Crystal	Space group	System	Method	Remark	Result
CaTi₄(PO₄)₆	R-3, No. 148	temp. 300 K	r²SCAN	-	lattice thermal conductivity within one 100 nm grain (a) 1.6 W/(m K); lattice thermal conductivity within one 100 nm grain (b) 1.6 W/(m K)
Ba₄Ga₂Te₂S₅	P4/mbm, No. 127	temp. 600 K	r2SCAN+rVV10	-	lattice thermal conductivity within one 100 nm grain (a) 0.76 W/(m K); lattice thermal conductivity within one 100 nm grain (b) 0.76 W/(m K); lattice thermal conductivity within one 100 nm grain (c) 0.88 W/(m K)
NiCr2O4	Ima2	at 600 K	r2SCAN+U	-	lattice thermal conductivity within one 100 nm grain (a) 5.5 W/(m K); lattice thermal conductivity within one 100 nm grain (b) 4.7 W/(m K); lattice thermal conductivity within one 100 nm grain (c) 6.1 W/(m K)
ordered Ba₀.₇₅Sr₀.₂₅Te	Cmmm, No. 65	temp. 300 K	r2SCAN+rVV10	-	lattice thermal conductivity within one 100 nm grain (a) 4.2 W/(m K); lattice thermal conductivity within one 100 nm grain (b) 3.7 W/(m K); lattice thermal conductivity within one 100 nm grain (c) 4.4 W/(m K)
BaBiAsO₆	P312, No. 149	temp. 600 K	r²SCAN	-	lattice thermal conductivity within one 100 nm grain (a) 2.3 W/(m K); lattice thermal conductivity within one 100 nm grain (b) 2.3 W/(m K); lattice thermal conductivity within one 100 nm grain (c) 1.4 W/(m K)
chromium tin selenide (Cr₄SnSe₈)	R-3m, No. 166	temp. 300 K	r²SCAN	metallic, and in good metals electrons carry most of the heat; the lattice part leaves out scattering by electrons, so may be too high	lattice thermal conductivity within one 100 nm grain (a) 2.2 W/(m K); lattice thermal conductivity within one 100 nm grain (b) 2.2 W/(m K); lattice thermal conductivity within one 100 nm grain (c) 0.64 W/(m K)
ordered W₀.₅Mo₀.₅SeS	P3m1, No. 156	temp. 300 K	r2SCAN+rVV10	-	lattice thermal conductivity within one 100 nm grain (a) 30 W/(m K); lattice thermal conductivity within one 100 nm grain (b) 30 W/(m K); lattice thermal conductivity within one 100 nm grain (c) 0.31 W/(m K)
CaAl2SiN4	Pmn21	at 300 K	r²SCAN	-	lattice thermal conductivity within one 100 nm grain (a) 15 W/(m K); lattice thermal conductivity within one 100 nm grain (b) 10 W/(m K); lattice thermal conductivity within one 100 nm grain (c) 16 W/(m K)
magnesium palladium fluoride (MgPdF₆)	R-3, No. 148	temp. 300 K	r²SCAN	-	lattice thermal conductivity within one 100 nm grain (a) 6.4 W/(m K); lattice thermal conductivity within one 100 nm grain (b) 6.4 W/(m K); lattice thermal conductivity within one 100 nm grain (c) 8.8 W/(m K)
barium nickel oxide (Ba₄NiO₆)	R-3c, No. 167	temp. 600 K	r2SCAN+U	-	lattice thermal conductivity within one 100 nm grain (a) 1.3 W/(m K); lattice thermal conductivity within one 100 nm grain (b) 1.3 W/(m K); lattice thermal conductivity within one 100 nm grain (c) 1.5 W/(m K)
Sr2BiFeO6	P21/c	at 300 K	r2SCAN+U	-	lattice thermal conductivity within one 100 nm grain (a) 2.3 W/(m K); lattice thermal conductivity within one 100 nm grain (b) 2.2 W/(m K); lattice thermal conductivity within one 100 nm grain (c) 2.3 W/(m K)
thallium neodymium sulfide (TlNdS₂)	R-3m, No. 166	temp. 300 K	r2SCAN+rVV10	-	lattice thermal conductivity within one 100 nm grain (a) 1.9 W/(m K); lattice thermal conductivity within one 100 nm grain (b) 1.9 W/(m K); lattice thermal conductivity within one 100 nm grain (c) 0.83 W/(m K)
chromium vanadium molybdenum oxide (CrVMoO₇)	P-1, No. 2	temp. 300 K	r2SCAN+U	-	lattice thermal conductivity within one 100 nm grain (b) 1.8 W/(m K)
Ba3CoScO6	R-3c	at 300 K	r2SCAN+U	-	lattice thermal conductivity within one 100 nm grain (a) 3.0 W/(m K); lattice thermal conductivity within one 100 nm grain (b) 3.0 W/(m K); lattice thermal conductivity within one 100 nm grain (c) 9.6 W/(m K)
zinc indium chromium sulfide (Zn₂InCr₃S₈)	R-3m, No. 166	temp. 300 K	r²SCAN	-	lattice thermal conductivity within one 100 nm grain (a) 5.1 W/(m K); lattice thermal conductivity within one 100 nm grain (b) 5.1 W/(m K); lattice thermal conductivity within one 100 nm grain (c) 4.1 W/(m K)
barium erbium copper selenide (BaErCuSe₃)	Cmcm, No. 63	temp. 300 K	r2SCAN+rVV10	-	lattice thermal conductivity within one 100 nm grain (a) 2.6 W/(m K); lattice thermal conductivity within one 100 nm grain (b) 1.0 W/(m K); lattice thermal conductivity within one 100 nm grain (c) 1.4 W/(m K)
Ag2CuAsS4	I-4	at 300 K	r²SCAN	-	lattice thermal conductivity within one 100 nm grain (a) 0.45 W/(m K); lattice thermal conductivity within one 100 nm grain (b) 0.45 W/(m K); lattice thermal conductivity within one 100 nm grain (c) 0.34 W/(m K)
strontium gallium tantalum oxide (Sr₄GaTaO₈)	Cmmm, No. 65	temp. 300 K	r²SCAN	-	lattice thermal conductivity within one 100 nm grain (a) 3.1 W/(m K); lattice thermal conductivity within one 100 nm grain (b) 2.3 W/(m K); lattice thermal conductivity within one 100 nm grain (c) 2.9 W/(m K)
Li₅NCl₂	R-3m, No. 166	temp. 300 K	r²SCAN	-	lattice thermal conductivity within one 100 nm grain (a) 2.5 W/(m K); lattice thermal conductivity within one 100 nm grain (b) 2.5 W/(m K); lattice thermal conductivity within one 100 nm grain (c) 1.4 W/(m K)
wurtzite MnO	-	temp. 300 K	r2SCAN+U	-	lattice thermal conductivity within one 100 nm grain (a) 11 W/(m K); lattice thermal conductivity within one 100 nm grain (b) 11 W/(m K); lattice thermal conductivity within one 100 nm grain (c) 13 W/(m K)
YVOSe₂	C2/m, No. 12	temp. 600 K	r²SCAN	-	lattice thermal conductivity within one 100 nm grain (a) 1.4 W/(m K); lattice thermal conductivity within one 100 nm grain (b) 1.9 W/(m K); lattice thermal conductivity within one 100 nm grain (c) 1.1 W/(m K)
ordered LaTe₂Se₀.₅S₀.₅	Amm2, No. 38	temp. 600 K	r2SCAN+rVV10	metallic, and in good metals electrons carry most of the heat; the lattice part leaves out scattering by electrons, so may be too high	lattice thermal conductivity within one 100 nm grain (a) 2.2 W/(m K); lattice thermal conductivity within one 100 nm grain (b) 2.0 W/(m K); lattice thermal conductivity within one 100 nm grain (c) 0.24 W/(m K)
Pr₄O₄Se₃	Amm2, No. 38	temp. 300 K	r²SCAN	-	lattice thermal conductivity within one 100 nm grain (a) 3.8 W/(m K); lattice thermal conductivity within one 100 nm grain (b) 5.2 W/(m K); lattice thermal conductivity within one 100 nm grain (c) 1.7 W/(m K)
La₃WO₆(BO₃)	P6₃, No. 173	temp. 300 K	r²SCAN	-	lattice thermal conductivity within one 100 nm grain (a) 1.0 W/(m K); lattice thermal conductivity within one 100 nm grain (b) 1.0 W/(m K); lattice thermal conductivity within one 100 nm grain (c) 1.3 W/(m K)
potassium manganese phosphide (KMnP)	P4/nmm, No. 129	temp. 300 K	r²SCAN	-	lattice thermal conductivity within one 100 nm grain (a) 6.8 W/(m K); lattice thermal conductivity within one 100 nm grain (b) 6.8 W/(m K); lattice thermal conductivity within one 100 nm grain (c) 1.4 W/(m K)
beta-MgCl₂	-	temp. 300 K	r2SCAN+rVV10	-	lattice thermal conductivity within one 100 nm grain (a) 8.2 W/(m K); lattice thermal conductivity within one 100 nm grain (b) 8.2 W/(m K); lattice thermal conductivity within one 100 nm grain (c) 0.91 W/(m K)
layered perovskite Rb₂MgF₄	-	temp. 300 K	r²SCAN	-	lattice thermal conductivity within one 100 nm grain (a) 3.1 W/(m K); lattice thermal conductivity within one 100 nm grain (b) 3.1 W/(m K); lattice thermal conductivity within one 100 nm grain (c) 1.2 W/(m K)
iron vanadium fluoride (FeVF₆)	R-3, No. 148	temp. 600 K	r2SCAN+U	-	lattice thermal conductivity within one 100 nm grain (a) 3.1 W/(m K); lattice thermal conductivity within one 100 nm grain (b) 3.1 W/(m K); lattice thermal conductivity within one 100 nm grain (c) 4.1 W/(m K)